DFT results

SrFe2F6 (C2/m) by r2SCAN+U => field gradient Vzz (Sr) 6.70 ×10²¹ V/m², field gradient's asymmetry (Sr) 0.59, quadrupole coupling size (Sr) 49.4 MHz, highest NQR line (Sr) 8.00 MHz, field gradient Vzz (Fe) 16.3 ×10²¹ V/m², field gradient's asymmetry (Fe) 0.01
β-zinc diphosphate, C atom occupying an O lattice site (C_O), 2c position, (x, y, z) = (0, 0, 0.5) by HSE06 => transition level above valence band (+2/+1) 1.11 eV, transition level below conduction band (+2/+1) 4.83 eV, transition level above valence band (-1/-2) 3.25 eV, transition level below conduction band (-1/-2) 2.68 eV
La3LuS4F4 (Imm2) by r²SCAN => mean electronic relative permittivity 5.267, long-wavelength refractive index (mean over directions) 2.295
CsRb2K3Cl6 (C2/m) by r2SCAN+rVV10 => nearest neighbours (K–Cl) 3.09 Å, nearest neighbours (Rb–Cl) 3.27 Å, nearest neighbours (Cs–Cl) 3.37 Å